DFT results

Calculations on Mg2Cd3HgTe6 (space group P3m1, #156) with DFT (PBEsol) yield a lowest optical phonon frequency at Γ (imaginary shown as negative) of 15.96 cm-1, a mean phonon thermal conductivity κph at a temperature of 300 K of 2.333 W/m-K and a mean κ_lat of the monoisotopic crystal at T = 300 K of 2.365 W/m-K.
With hybrid DFT (HSE06), we obtain for MgPtSi (space group F-43m) a lowest optical phonon frequency at Γ (imaginary shown as negative) of 196.8 cm-1.
With PET-OMat-S (machine-learned potential), we obtain for Hf3Zn2In (space group P4/mmm) (-0.5% uniaxial strain along [001]) a lowest optical phonon frequency at Γ (imaginary shown as negative) of 61.83 cm-1.
Calculations on InTa3B8 (space group P6/mmm, #191) with hybrid DFT (HSE06) yield a lowest optical phonon frequency at Γ (imaginary shown as negative) of -44.63 cm-1.
Calculations on CaFeO3 (calcium ferrate(IV)) (space group Pm-3m, #221) (on the lattice of BaFeO3) with DFT (PBEsol) yield a lowest optical phonon frequency at Γ (imaginary shown as negative) of -84.34 cm-1.
Calculations on ScBiO4 (space group C2/c, #15) with SevenNet-l3i5 (machine-learned potential) yield a lowest optical phonon frequency at Γ (imaginary shown as negative) of 90.53 cm-1.
With DFT (PBEsol), we obtain for half-Heusler TiPtGe (space group F-43m, #216) (+1.6% biaxial strain in the (001) plane) a lowest optical phonon frequency at Γ (imaginary shown as negative) of 192.3 cm-1.
With GFN1-xTB (tight binding), we obtain for ZrMoS4 (space group Pmmn, #59) (+2.4% uniaxial strain along [100]) (remark: doubtful: it relaxed to a cell whose proportions differ from the given one's by over 8%) a lowest optical phonon frequency at Γ (imaginary shown as negative) of 24.64 cm-1.